ZrOsIrAl (space group #216) / PBEsol / conventional cell volume 246.9 Å³ / number of atoms in the cell 16 / volume per atom 15.43 Å³
Fe3Rh2Ga3 (space group #160) / r2SCAN / conventional cell volume (hexagonal axes) 313.9 Å³ / number of formula units Z 3
Y4Hf3 (space group #139) / HSE06 / conventional cell volume (14 atoms) 398.7 Å³ / volume per atom 28.48 Å³
ordered Na0.5Li1.5SrSe2 (space group #8) / PBEsol / conventional cell volume 476.2 Å³ / number of atoms in the cell 20
Fe5As4 (space group #44) / PET-OMat-S (machine-learned potential) / conventional cell volume 249.7 Å³ / number of formula units Z 2
LaI3 (space group P63/m) / r²SCAN+rVV10 / conventional cell volume (8 atoms) 315.0 Å³ / volume per atom 39.38 Å³
Y2IrCu3 (space group #166) / HSE06 / conventional cell volume (hexagonal axes, 18 atoms) 309.0 Å³ / volume per atom 17.17 Å³
Cd7Zn8SnSe8S8 (space group #1) / r2SCAN / conventional cell volume 774.4 Å³ / number of formula units Z 1
ordered Cd0.5Zn0.5SiO3 (space group #146) / PBE / conventional cell volume (hexagonal axes) 321.2 Å³ / number of atoms in the cell 30
ZnSnSSe (space group #10) / PBEsol / conventional cell volume (Z = 2) 167.1 Å³
Tl3HSe2O8 (space group #12) / r2SCAN / conventional cell volume 471.0 Å³ / number of atoms in the cell 28
ordered GaTe0.5Se0.25S0.25 (space group #156) / vdW-DF-C09 / conventional cell volume 214.7 Å³ / number of atoms in the cell 8